Computed values

Calculations on Sc5Ir4Al [P4/mmm, #123] with DFT (r2SCAN) yield a net magnetic moment μ of 0.01 μ_B/atom.

Calculations on AgTiTeO6 [C2/c, #15] with DFT (r2SCAN) yield a mean Bader effective charge QB of Ag of 1.15 e, a mean Bader effective charge QB of Ti of 2.35 e, a mean Bader effective charge QB of Te of 3.43 e and a mean Bader effective charge QB of O of -1.16 e.

With DFT (r2SCAN), we obtain for Hf2Ir2Au [P4/mbm, #127] a plasma frequency ωp of 4.08 eV, an rms electron group velocity at EF of 4.66 ×10⁵ m/s, a resistivity–mean free path product (ρλ) of 15.2 ×10⁻¹⁶ Ω m², a ħω_p,min of 3.63 eV, a plasma frequency along the direction where it is highest of 4.29 eV and a resistivity scaling figure of merit ρλ for the best axis of 14.0 ×10⁻¹⁶ Ω m².

With DFT (r2SCAN), we obtain for Au3Sn3Sb [P2_1/m, #11] an electric field gradient (EFG) Vzz at antimony nuclei of 14.1 ×10²¹ V/m², an EFG asymmetry (Sb) of 0.61, a magnitude of the Sb quadrupole coupling constant of 185 MHz and a highest Sb NQR frequency of 52.3 MHz.

With DFT (r2SCAN), we obtain for Pt2Pd8Sn(0 0 1) surface [C2/m, #12] (5.9 Å film) a density of electronic states g(E) within roughly 0.2 eV on either side of the Fermi level of 1.251 states/eV per atom.

With DFT (r2SCAN), we obtain for MgInBr2Cl [P4/mmm, #123] a mean atomic volume of 27.8 Å³ per atom.

Calculations on ZnMo2O5 [P3m1, #156] with r²SCAN+U yield a net magnetic moment μ of 0.00 μ_B/atom.

With hybrid DFT (HSE06), we obtain for Si substituting for C in TiNb3CN3 [Pm-3m] (1 in 4) (remark: doubtful: it includes the strain energy of another functional's geometry) a substitution energy E_sub of 4.38 eV.

Calculations on holes in CdAl4O7 [C2/c] with HSE06 with spin–orbit coupling yield a maximum power factor per unit relaxation time (PF/τ) at 300 K of 14 ×10¹⁰ W/(m K² s), a maximum power factor per unit relaxation time (PF/τ) at 600 K of 18 ×10¹⁰ W/(m K² s) and a maximum power factor per unit relaxation time (PF/τ) at 900 K of 20 ×10¹⁰ W/(m K² s).

Calculations on trigonal La2O3 (0001) grown on proustite Ag3AsS3 (11-20) with r²SCAN+rVV10 yield an interfacial work of separation of 0.68 J m-2, a shortest distance across the interface of 2.14 Å and an interface dipole of -0.60 eV.

With hybrid DFT (HSE06), we obtain for Nb8Ir(1 0 0) surface [I4/mmm, #139] (19.4 Å film) a density of electronic states g(E) within roughly 0.2 eV on either side of the Fermi level of 0.729 states/eV per atom.

Calculations on CaNp(PO4)2 [C2] with DFT (r2SCAN) yield a hull distance of 36 meV atom⁻¹, a cohesion energy of 6.01 eV per atom, a crystal density of 5.14 g/cc and a spin-orbit-corrected formation energy per atom of -3.011 eV per atom.